First-principles data

trigonal GaAl2AsP2 (P3m1, No. 156)
functional: r2SCAN+rVV10
volume of the unit cell (Z = 1): 126.4 Å³
volume per atom: 21.06 Å³

orthorhombic Be5STe4 (Imm2, No. 44)
functional: GGA-PBEsol
volume of the unit cell: 407.1 Å³
number of formula units Z: 2
volume per atom: 20.35 Å³

cubic Ba2CoH6 (Fm-3m, No. 225)
functional: r²SCAN
volume of the unit cell: 484.9 Å³
number of atoms in the cell: 36

triclinic CuAgSe4O10 (P-1, No. 2)
functional: vdW-DF-C09
volume of the unit cell (16 atoms): 220.8 Å³

tetragonal Ni47Ge16P (I4/mmm, No. 139)
functional: r²SCAN
volume of the unit cell (128 atoms): 1416 Å³
volume per atom: 11.06 Å³

rhombohedral Sr3Pt8In (R3m, No. 160)
functional: r²SCAN
volume of the unit cell (hexagonal axes): 698.4 Å³
number of atoms in the cell: 36

rhombohedral CdHg2Zn2Te5 (R3m, No. 160)
functional: DFT-LDA
volume of the unit cell (hexagonal axes): 926.4 Å³
number of formula units Z: 3

monoclinic Cu4In3Bi (Cm, No. 8)
functional: PET-MAD-S 1.6 (machine-learned potential)
volume of the unit cell: 306.3 Å³
number of formula units Z: 2